Calculated properties

* calcium barium titanium oxide (CaBaTi2O6) (P4/mmm): SevenNet-l3i5+D3(BJ) (machine-learned potential) unit cell volume (10 atoms) 121.8 Å³
* hexagonal HfB2: vdW-DF-cx unit cell volume 29.55 Å³, number of formula units Z 1
* Ag2CdGeS2Se2 (Fmm2): PBEsol unit cell volume (32 atoms) 766.4 Å³
* Hf2MoSi6 (I4/mmm): MACE-MPA-0 (machine-learned potential) unit cell volume 268.4 Å³, number of atoms in the cell 18
* intermetallic Cd7Al (Fm-3m): mBEEF unit cell volume (Z = 4) 678.6 Å³, volume per atom 21.21 Å³
* Ag3Ge2Si3P6 (I-43m): r2SCAN unit cell volume (Z = 4) 1066 Å³, volume per atom 19.04 Å³
* niobium selenide (NbSe) (P6_3/mmc): r²SCAN+SOC unit cell volume 72.12 Å³, number of formula units Z 2
* Ba8SrB6N12 (Pm-3m): r2SCAN unit cell volume 506.8 Å³, number of atoms in the cell 27, volume per atom 18.77 Å³
* Ge4S2SeTe (I-4m2): PBE unit cell volume 362.5 Å³, number of formula units Z 2, volume per atom 22.66 Å³
* intermetallic Mg4ZrAg (P4/mmm): PBEsol unit cell volume (6 atoms) 122.2 Å³
* CrAl3 (I4/mmm): r2SCAN unit cell volume 117.6 Å³, number of atoms in the cell 8
* Hf2Sn2Se3S5 (Cm): optB88-vdW unit cell volume 590.7 Å³, number of formula units Z 2
* intermetallic CaLaNi6Cu4 (P6/mmm): PBEsol unit cell volume (12 atoms) 166.6 Å³, volume per atom 13.88 Å³
* vanadium iridium carbide (V2IrC) (P6_3/mmc): PET-OMat-S (machine-learned potential) unit cell volume 92.87 Å³, number of formula units Z 2
* La2S2Po (C2/m): PET-MAD-S 1.6+D3(BJ) (machine-learned potential) unit cell volume (10 atoms) 304.4 Å³, volume per atom 30.44 Å³
* marcasite-type OsSb2: r2SCAN unit cell volume 130.1 Å³, number of formula units Z 2